Q: What does r²SCAN give for Y6ScIn5 (Immm)?
A: The distance to the convex hull is 67 meV atom⁻¹, the cohesive energy E_c is 3.92 eV atom⁻¹, the density of states at the Fermi level is 0.61 per eV per atom, the bare electronic specific heat coefficient γ is 17.3 mJ/(mol K²) and the crystal density is 5.92 g/cc.

Q: What does r²SCAN give for Ti3AlN (C2/m)?
A: The distance to the convex hull is 71 meV atom⁻¹, the cohesive energy E_c is 5.50 eV atom⁻¹, the density of states at the Fermi level is 0.43 per eV per atom, the bare electronic specific heat coefficient γ is 5.05 mJ/(mol K²) and the crystal density is 4.40 g/cc.

Q: What does r²SCAN give for Ba3La (P-6m2)?
A: The distance to the convex hull is 98 meV atom⁻¹, the cohesive energy E_c is 2.41 eV atom⁻¹, the density of states at the Fermi level is 1.13 per eV per atom, the bare electronic specific heat coefficient γ is 10.68 mJ/(mol K²) and the crystal density is 4.00 g/cc.

Task: estimate the PBEsol+DMFT result for HfNbSn (I4mm).
Answer: Sommerfeld coefficient 8.325 mJ/(mol K²)

Task: estimate the PBEsol+DMFT result for V2SSeTe2 (P3m1).
Answer: Sommerfeld coefficient 46.872 mJ/(mol K²)

Q: What does r²SCAN give for ScMg2Rh2 (Cmmm)?
A: The distance to the convex hull is 72 meV atom⁻¹, the cohesive energy E_c is 4.30 eV atom⁻¹, the density of states at the Fermi level is 0.31 per eV per atom, the bare electronic specific heat coefficient γ is 3.65 mJ/(mol K²) and the crystal density is 5.54 g/cc.

Q: What does r²SCAN give for Y12Pt6In (Im-3)?
A: The distance to the convex hull is 72 meV atom⁻¹, the cohesive energy E_c is 5.45 eV atom⁻¹, the density of states at the Fermi level is 0.84 per eV per atom, the bare electronic specific heat coefficient γ is 37.8 mJ/(mol K²), the crystal density is 7.83 g/cc and the formation energy per atom including spin-orbit coupling is -0.914 eV atom⁻¹.

Q: What does r²SCAN give for Mg5Zr (P-1)?
A: The distance to the convex hull is 43 meV atom⁻¹, the cohesive energy E_c is 2.34 eV atom⁻¹, the density of states at the Fermi level is 0.60 per eV per atom, the bare electronic specific heat coefficient γ is 8.40 mJ/(mol K²) and the crystal density is 2.64 g/cc.

Task: estimate the r²SCAN result for Ba2SrY2Cu2PtO10 (C2/m).
Answer: heat capacity at constant volume (50 K) 74 J/(mol K), heat capacity at constant volume (100 K) 178 J/(mol K), heat capacity at constant volume (200 K) 310 J/(mol K), heat capacity at constant volume (298 K) 371 J/(mol K), heat capacity at constant volume (600 K) 427 J/(mol K) and heat capacity at constant volume (1000 K) 441 J/(mol K)

Task: estimate the r²SCAN result for TlAgHgF6 (P42nm).
Answer: distance to the convex hull 41 meV atom⁻¹, cohesive energy E_c 2.85 eV atom⁻¹, density of states at the Fermi level 0.08 per eV per atom, bare electronic specific heat coefficient γ 1.62 mJ/(mol K²), crystal density 6.96 g/cc and formation energy per atom including spin-orbit coupling -1.638 eV atom⁻¹

Experiment gives Fe (Im-3m) at ambient pressure a linear thermal expansion coefficient of 12.2 10⁻⁶/K (298 to 373 K), a Grüneisen parameter of 1.6 (derived from expansion, compressibility and heat capacity) and a heat capacity of 25.1 J/(mol K) (solid). Experiment gives Fe (α, Im-3m) at ambient pressure a standard entropy of 6.52 cal/(mol K) (298 K).
Task: estimate the r²SCAN result for Fe (Fm-3m) (at 2.5 GPa) (remark: doubtful).
Answer: orientation-averaged linear thermal expansion coefficient α_L(300 K) 8.836 ppm/°C, Grüneisen γ(300 K) 2.156, C_P(T = 300 K) 24.23 J/(mol K) and entropy S at T = 298.15 K 26.33 J/(mol K)

Q: What does PBEsol+DMFT give for LaRhNP (P4/nmm)?
A: The Sommerfeld coefficient is 4.352 mJ/(mol K²).

Task: estimate the r²SCAN result for Ba3MgRh2O9 (P63/mmc).
Answer: phonon entropy at 50 K 30 J/(mol K), phonon entropy at 100 K 99 J/(mol K), phonon entropy at 200 K 237 J/(mol K), phonon entropy at 298 K 348 J/(mol K), phonon entropy at 600 K 582 J/(mol K) and phonon entropy at 1000 K 766 J/(mol K)

Q: What does self-consistent phonons (a learned potential corrected by r2SCAN, on DFT's structure as the potential relaxed it when warm) give for AlAsO4 (I-4) (temperature: 300)?
A: The vibrational entropy at 300 K by SCPH in a potential corrected to r2SCAN is 102.0 J/(mol K), the dynamical stabilization temperature (SCPH, r2SCAN-corrected potential) is 0.0 K and the lattice anharmonicity σ at room temperature (SCPH with an r²SCAN-corrected force field, zero-point effects omitted) is 0.21.

Q: What does PBEsol+DMFT give for YCo4Ga (F-43m)?
A: The Sommerfeld coefficient is 81.42 mJ/(mol K²).

Q: What does r²SCAN give for SrAg2GeSe2S2 (C2)?
A: The heat capacity at constant volume (50 K) is 88.0 J/(mol K), the heat capacity at constant volume (100 K) is 140.0 J/(mol K), the heat capacity at constant volume (200 K) is 177.6 J/(mol K), the heat capacity at constant volume (298 K) is 188.8 J/(mol K), the heat capacity at constant volume (600 K) is 196.8 J/(mol K) and the heat capacity at constant volume (1000 K) is 198.4 J/(mol K).

Q: What does r²SCAN give for Nb2BS MAX phase?
A: The distance to the convex hull is 0.0 meV atom⁻¹, the cohesive energy E_c is 6.52 eV atom⁻¹, the density of states at the Fermi level is 0.32 per eV per atom, the bare electronic specific heat coefficient γ is 3.04 mJ/(mol K²) and the crystal density is 6.68 g/cc.

Task: estimate the r²SCAN result for Pt3Al2 (I4/mmm).
Answer: distance to the convex hull 76 meV atom⁻¹, cohesive energy E_c 5.76 eV atom⁻¹, density of states at the Fermi level 0.32 per eV per atom, bare electronic specific heat coefficient γ 3.75 mJ/(mol K²), crystal density 14.54 g/cc and formation energy per atom including spin-orbit coupling -0.871 eV atom⁻¹

Task: estimate the r²SCAN result for LaMg4Si2 (P42/mnm).
Answer: distance to the convex hull 43 meV atom⁻¹, cohesive energy E_c 3.21 eV atom⁻¹, density of states at the Fermi level 0.33 per eV per atom, bare electronic specific heat coefficient γ 5.39 mJ/(mol K²) and crystal density 3.18 g/cc

Task: estimate the r²SCAN result for La3PdO6 (R-3).
Answer: phonon entropy at 50 K 17 J/(mol K), phonon entropy at 100 K 64 J/(mol K), phonon entropy at 200 K 162 J/(mol K), phonon entropy at 298 K 241 J/(mol K), phonon entropy at 600 K 400 J/(mol K) and phonon entropy at 1000 K 524 J/(mol K)

Task: estimate the r²SCAN result for Cu7Ag (P4/mmm).
Answer: distance to the convex hull 58 meV atom⁻¹, cohesive energy E_c 3.71 eV atom⁻¹, density of states at the Fermi level 0.30 per eV per atom, bare electronic specific heat coefficient γ 5.60 mJ/(mol K²) and crystal density 9.40 g/cc

Q: What does r²SCAN give for Y6Mg2ON (Fm-3m)?
A: The distance to the convex hull is 9 meV atom⁻¹, the cohesive energy E_c is 4.66 eV atom⁻¹, the density of states at the Fermi level is 0.45 per eV per atom, the bare electronic specific heat coefficient γ is 10.7 mJ/(mol K²) and the crystal density is 4.43 g/cc.

Task: estimate the r²SCAN result for Ru4CuGa5 (P4/mmm).
Answer: distance to the convex hull 49 meV atom⁻¹, cohesive energy E_c 4.62 eV atom⁻¹, density of states at the Fermi level 0.59 per eV per atom, bare electronic specific heat coefficient γ 14.0 mJ/(mol K²) and crystal density 10.09 g/cc

Q: What does r2SCAN+rVV10 give for Ca5Y3Se8 (R-3m)?
A: The distance to the convex hull is 15 meV atom⁻¹, the cohesive energy E_c is 5.07 eV atom⁻¹, the density of states at the Fermi level is 0.33 per eV per atom, the bare electronic specific heat coefficient γ is 12.6 mJ/(mol K²) and the crystal density is 4.62 g/cc.